First-principles data

| compound | space group | system | method | result |
|---|---|---|---|---|
| YHfSb | P4/nmm | (100) surface, 8.5 Å film | LDA (VWN) | near-Fermi-level density of states (DOS, window half-width ≈ 0.2 eV) 1.193 states/eV per atom |
| ordered Hg0.25Cd0.75Br2 | R-3m | - | r2SCAN+rVV10 | electron effective mass for density of states calculations 0.38 m_0; effective conduction band density of states (300 K) 6e+18 cm^-3; energy offset of the second conduction band from the first 1.08 eV; effective mass of a hole (m*h) 1.9 m_0; valence-band density-of-states effective mass 4.6 m_0; effective density of states for holes at room temperature 2.5e+20 cm^-3 |
| MgGa12O19 | R-3 | - | r²SCAN | crystallographic density Dx 5.79 g/cm³; E_compound − E_competing phases 18 meV atom⁻¹; E_coh 4.94 eV atom⁻¹ |
| monolayer BiOBr on MoSi2(110) | - | - | r2SCAN+rVV10 | Wad (unrelaxed) 0.566 J m⁻²; interfacial spacing 2.944 Å; contact work function 4.184 eV; vacuum level shift on adding the 2D layer 0.067 eV |